First-principles data

Formula, Symmetry, Theory, Result
La5Te4I2, R-3m, vdW-DF3-opt2, mass density 6.22 g/cm^3; formation energy with respect to competing phases 8 meV per atom; D(EF) 0.74 per eV per atom
Mn4Al5Cr3O16, P2, r²SCAN, largest site-resolved magnetic moment 3.95 μB; magnetization 0.04 T; energy change from FM to the most stable non-FM ordering -39 meV per magnetic atom
KAgH2, I4/mcm, HSE, calculated minimum direct energy gap 2.69 eV
NdRh2As2, P4/nmm, r²SCAN, mass density 9.15 g/cm^3; formation energy with respect to competing phases 9 meV per atom; D(EF) 0.55 per eV per atom